Calculated properties

At the r2SCAN+rVV10 level, Rb₄PtP₂ (R3̄m) shows a sizes of spin moments (with spin-orbit coupling, Pt) of 0.46 μB and a sizes of spin moments (with spin-orbit coupling, P) of 0.21 μB.

At the r2SCAN+U level, KAgPuBr₅ (C2/c) shows a sizes of spin moments (with spin-orbit coupling, Pu) of 4.66 μB and a net spin moment (with spin-orbit coupling) of 4.86 μB per formula unit.

According to r²SCAN, AcMnOTe₂ (C2/m) has a sizes of spin moments (with spin-orbit coupling, Mn) of 3.93 μB and a net spin moment (with spin-orbit coupling) of 4.15 μB per formula unit.

According to r2SCAN+U, Rb₂WClF₆ (P1) has a sizes of spin moments (with spin-orbit coupling, W) of 0.43 μB and a net spin moment (with spin-orbit coupling) of 0.96 μB per formula unit.

According to r2SCAN+rVV10, Rb2MgUTe4 (P2/m) has a sizes of spin moments (with spin-orbit coupling, U) of 2.08 μB and a net spin moment (with spin-orbit coupling) of 1.93 μB per formula unit.

At the r²SCAN level, Rh3Pt5 (Cmmm) shows a sizes of spin moments (with spin-orbit coupling, Pt) of 0.14 μB and a net spin moment (with spin-orbit coupling) of 1.61 μB per formula unit.

At the r2SCAN+U level, MnIrO₄ (I4₁md) shows a sizes of spin moments (with spin-orbit coupling, Mn) of 2.90 μB, a sizes of spin moments (with spin-orbit coupling, Ir) of 0.42 μB and a net spin moment (with spin-orbit coupling) of 2.26 μB per formula unit.

According to r²SCAN, CePu₃P₄ (Cmmm) has a sizes of spin moments (with spin-orbit coupling, Ce) of 0.76 μB, a sizes of spin moments (with spin-orbit coupling, Pu) of 4.46 μB, a sizes of spin moments (with spin-orbit coupling, P) of 0.12 μB and a net spin moment (with spin-orbit coupling) of 15.25 μB per formula unit.

According to r2SCAN+rVV10, GdAtCl₂ (C2/m) has a sizes of spin moments (with spin-orbit coupling, Gd) of 6.92 μB.

At the r2SCAN+rVV10 level, SrOs₂O₈ (C2/m) shows a sizes of spin moments (with spin-orbit coupling, Os) of 0.32 μB and a net spin moment (with spin-orbit coupling) of 1.95 μB per formula unit.

At the r2SCAN+rVV10 level, UTeCl9 (P-1) shows a sizes of spin moments (with spin-orbit coupling, U) of 0.98 μB.

According to r2SCAN+rVV10, Fr₂RhO₃ (Cmcm) has a sizes of spin moments (with spin-orbit coupling, Rh) of 0.42 μB.

According to r2SCAN+U, HgCoPu₂O₈ (Cmmm) has a sizes of spin moments (with spin-orbit coupling, Co) of 2.51 μB and a sizes of spin moments (with spin-orbit coupling, Pu) of 1.76 μB.

At the r²SCAN level, Pu2Pd2In (P4/mbm) shows a sizes of spin moments (with spin-orbit coupling, Pu) of 4.64 μB.

According to r²SCAN, MoNi₁₂Sb₃ (P4/mmm) has a sizes of spin moments (with spin-orbit coupling, Mo) of 0.42 μB and a net spin moment (with spin-orbit coupling) of 2.64 μB per formula unit.

According to r²SCAN, Sc₆MgTe₂ (P6̄2m) has a sizes of spin moments (with spin-orbit coupling, Sc) of 0.15 μB and a net spin moment (with spin-orbit coupling) of 1.59 μB per formula unit.